{"compound": "Ca2CoGa3", "space_group": "P63/mmc", "method": "r²SCAN", "largest spin moment within a sphere [μB]": 1.33, "best other order less best altermagnet [meV per magnetic atom]": -50}
{"compound": "PdAuBi4", "space_group": "I4/mcm", "method": "r2SCAN+rVV10", "states at the Fermi level [per eV per atom]": 0.44}
{"compound": "Y6ZnTe3S2", "space_group": "C2/m", "method": "r2SCAN+rVV10", "plasma frequency [eV]": 2.95, "rms Fermi velocity [×10⁵ m/s]": 4.88, "resistivity times mean free path [×10⁻¹⁶ Ω m²]": 28.5, "lowest plasma frequency [eV]": 2.10, "highest plasma frequency [eV]": 3.37, "resistivity times mean free path along best axis [×10⁻¹⁶ Ω m²]": 21.9}
{"compound": "ordered W0.75Mo0.25SeS", "space_group": "P-6m2", "method": "r2SCAN+rVV10", "volume [Å³ per atom]": 19.3}